1. Sc3NiIn5 (P-62m): r²SCAN E_form -0.46 eV per atom
2. La3GaO (#221): r²SCAN+rVV10 E_form -1.55 eV per atom
3. Cs6RaBr8 (#148): r²SCAN+rVV10 E_form -2.09 eV per atom
4. Pb3Cd2S5 (#139): r²SCAN+rVV10 E_form -0.73 eV per atom
5. Pd5Au2Ga (#139): r²SCAN E_form -0.29 eV per atom
6. B19 TiPt (#51): vdW-DF-cx E_form -0.95 eV per atom
7. RbK3Ru2O8 (#164): r²SCAN E_form -1.43 eV per atom
8. tetragonal BiOBr (#129): GGA-PBEsol E_form -1.18 eV per atom [lab value: formation enthalpy -297 kJ/mol]
9. ZnHfN2 (#141): r²SCAN E_form -1.19 eV per atom
10. YLu (#164), 4/4 SL: r²SCAN-L (remark: doubtful: it includes the strain energy of another functional's geometry) E_form 0.01 eV per atom
11. SrPdTeO6 (P312): r²SCAN E_form -1.52 eV per atom
12. TiHfPtSe6 (#149): DFT-LDA E_form -0.89 eV per atom